## Co3Zr2Si4 (No. 64)
r2SCAN results
resistivity times mean free path along worst axis: 30.7 ×10⁻¹⁶ Ω m²

## ZnNiY3 (No. 69)
r2SCAN results
resistivity times mean free path along worst axis: 32.2 ×10⁻¹⁶ Ω m²

## cubic perovskite NiKF3, +1.5% biaxial strain in the (001) plane
r2SCAN results
density: 3.948 g/cm³
mean distance to the nearest neighbour: 2.170 Å
shortest distance from K to its first shell of neighbours: 2.834 Å
longest distance from K to its first shell of neighbours: 2.866 Å
strain normal to the (001) plane: -0.802 %
lab value: unstrained NiKF3 (cubic perovskite, Pm-3m): density = 3.986 g/cm³ (298 K, X-ray density)

## SnNbP2O8 (No. 12)
r2SCAN results
field gradient Vzz (Sn): -7.39 ×10²¹ V/m²
field gradient's asymmetry (Sn): 0.97
field gradient Vzz (Nb): -8.93 ×10²¹ V/m²
field gradient's asymmetry (Nb): 0.58
quadrupole coupling size (Nb): 69.1 MHz
highest NQR line (Nb): 11.2 MHz

## 51R-SiC (R3m), at 600 K
r2SCAN results
frequency below which heat is carried in 100 nm grains (50%): 290 cm-1
frequency below which heat is carried in 100 nm grains (90%): 472 cm-1

## BiRb2Cs4As (No. 187)
r2SCAN+rVV10 results
energy above hull: 20 meV/atom
cohesive energy: 1.77 eV/atom
density: 4.14 g/cm³
formation energy with spin-orbit coupling: -0.475 eV/atom

## Ni7Ge4 (P-6m2)
r2SCAN results
electrons per atom (filled shells, Ni 3d): 8.9
band centre from the Fermi level (filled shells, Ni 3d): -2.20 eV
electrons per atom (filled shells, Ge 4s): 1.5
band centre from the Fermi level (filled shells, Ge 4s): -9.76 eV
electrons per atom (filled shells, Ge 4p): 3.0
band centre from the Fermi level (filled shells, Ge 4p): -4.54 eV

## AgInGa4Te8 (C2)
r2SCAN + SOC results
remark: The undoped crystal's own electrons and holes change the coefficient by 10 μV/K or more up to 10¹⁸ per cm³ at 600 K and up to 10¹⁹ at 900 K, and the second set's often at heavier doping and lower temperature too. Those values, of which some even have their sign reversed, hang on the gap, and on giving electrons and holes the same relaxation time. r2SCAN usually makes a gap too narrow. HSE06 gives these bands a gap of 0.75 eV
undoped conductivity over relaxation time (300 K): 0.00026 ×10¹⁸ per Ω m s
undoped conductivity over relaxation time (600 K): 0.054 ×10¹⁸ per Ω m s
undoped conductivity over relaxation time (900 K): 0.43 ×10¹⁸ per Ω m s

## akimotoite (MgSiO3), V_O defect, in the growth that favours it most
r2SCAN with HSE06 band edges results
formation energy with Fermi level in mid gap: 2.34 eV

## CaFeOTe (P21/m), +2% biaxial strain in the (001) plane, other dimensions held
r2SCAN results
largest spin moment on one atom: 3.423 μB
energy relative to the unstrained cell: 6.071 meV/atom
mean in-plane stress, positive in tension: 2.379 GPa

## P (Amm2)
r2SCAN+rVV10 results
energy above hull: 61 meV/atom
cohesive energy: 3.49 eV/atom
density: 2.40 g/cm³
lab value: P (phase not stated): cohesive energy = 332.2 kJ/mol (standard enthalpy of atomisation); P (yellow, I-43m): density = 1819 kg/m³ (293 K)

## monoclinic SnCsCl3(001), terminated by Cl over Sn
r2SCAN+rVV10 results
tensile surface stress averaged over directions: 0.1 N/m

## NdBrCl2 (No. 11)
r2SCAN+rVV10 results
remark: 4f levels left out
theoretical band gap: 4.3 eV

## C8H8BrN3O2S (No. 2)
r2SCAN+rVV10 results
energy above hull: 258 meV/atom
cohesive energy: 4.77 eV/atom
density: 1.91 g/cm³

## antiperovskite InSc3N (No. 221), -1% uniaxial strain along [111]
PET-MAD-S 1.6 (machine-learned potential) results
lowest optical phonon at the zone centre (negative if imaginary): 149.2 cm⁻¹

## Sr6YAlB6O18 (No. 148), Be_B defect, in the growth that favours it most
r2SCAN with HSE06 band edges results
formation energy with Fermi level at valence band top (charge +1): 1.05 eV
formation energy with Fermi level at valence band top (charge 0): 2.16 eV
formation energy with Fermi level at valence band top (charge -1): 3.56 eV

## UMgRb2Te4 (No. 10)
r2SCAN+rVV10 results
spin polarisation of current: 100 %

## Sc3RhInAl2Ge2 (Amm2)
r2SCAN results
elastic constant (C44): 65.8 GPa
elastic constant (C55): 88.8 GPa
elastic constant (C66): 91.1 GPa

## ZnPd8Sb2 (No. 12)
r2SCAN results
states at the Fermi level per eV per atom of its element (Pd 4d): 0.29
states at the Fermi level per eV per atom of its element (Zn 3d): 0.011
states at the Fermi level per eV per atom of its element (Sb 5s): 0.11
states at the Fermi level per eV per atom of its element (Sb 5p): 0.48

## Pt2Mg2Sr2Si3Ge (No. 5)
HSE06 results
remark: doubtful
density of states within about 0.2 eV of the Fermi level: 0.308 states/eV per atom

## Ni2FeNbO6 (R3), at 600 K
r2SCAN+U results
lattice thermal conductivity (a): 4.2 W/(m K)
lattice thermal conductivity (b): 4.2 W/(m K)
lattice thermal conductivity (c): 4.2 W/(m K)

## TaSc5C4(001) (No. 12), terminated by a half-occupied layer of Sc over Sc and C
r2SCAN results
work function: 3.4 eV

## CrNaCs2Cl6 (No. 225)
r2SCAN+U+rVV10 results
energy above hull: 0.0 meV/atom
density: 3.45 g/cm³

## Bi2Ba2O5 (No. 14), Mg_Bi defect
the study of a defect (r2SCAN, against HSE06's band edges) results
defect's formation energy in mid-gap, under the growth that favours it: 1.10 eV